At the r²SCAN level, Na2PdS2 (Cmc21) shows a vibrational Helmholtz free energy at 50 K of 34 meV atom⁻¹, a vibrational Helmholtz free energy at 100 K of 30 meV atom⁻¹, a vibrational Helmholtz free energy at 200 K of 13 meV atom⁻¹, a vibrational Helmholtz free energy at 298 K of -15 meV atom⁻¹, a vibrational Helmholtz free energy at 600 K of -143 meV atom⁻¹ and a vibrational Helmholtz free energy at 1000 K of -372 meV atom⁻¹.